Crystal, Symmetry, Method, Result
ScCu5, F-43m, DFT-HSE06, cell volume V 329.3 Å³; number of atoms in the cell 24
wurtzite CdSe, P63mc, DFT-PBEsol, unit cell volume 112.5 Å³; number of formula units Z 2; volume per atom 28.13 Å³
Rb3K3OTe2, Fmm2, r²SCAN+D3(BJ)-ATM, volume of the unit cell (36 atoms) 1252 Å³
Mo2Ti3N5, I4/mmm, MACE-MPA-0 (machine-learned potential), unit cell volume 195.1 Å³; number of formula units Z 2
Sc3In2AlN6, P2/m, PET-OMAD-S (machine-learned potential), unit cell volume 134.1 Å³; number of formula units Z 1
Mn5Co3As2, P4_2/mmc, DFT-r2SCAN, volume of the conventional unit cell (Z = 2) 271.6 Å³
RbKAs2P, Fmmm, r²SCAN+rVV10, volume of the unit cell 1264 Å³; number of formula units Z 8
lithium thioindate (LiInS2), Pna2_1, r²SCAN+rVV10, cell volume (Z = 4) 360.5 Å³
ReAlGe, P4/nmm, DFT-r2SCAN, unit cell volume 172.0 Å³; number of formula units Z 4
NaCl-type plutonium monoantimonide, -, PET-OMat-S (machine-learned potential), unit cell volume (Z = 4) 244.7 Å³
Sr3La2O6, I4/mmm, DFT-PBEsol, unit-cell volume (22 atoms) 415.2 Å³
Eu3AlO4F, I4/mcm, PBE+U, volume of the unit cell (Z = 4) 524.9 Å³